{"formula": "PtSnTe", "sg": "Pca21", "case": "As on Te's site", "xc": "DFT-HSE06", "transition level above valence band (0/-1) [eV]": 0.00, "transition level below conduction band (0/-1) [eV]": 0.17}
{"formula": "beta-Ga2O3", "case": "(Hf_Ga–N_O) defect complex", "xc": "DFT-HSE06", "transition level above valence band (+3/+2) [eV]": 0.92, "transition level below conduction band (+3/+2) [eV]": 3.26, "transition level above valence band (+2/+1) [eV]": 1.34, "transition level below conduction band (+2/+1) [eV]": 2.84, "transition level above valence band (+1/0) [eV]": 1.69, "transition level below conduction band (+1/0) [eV]": 2.49}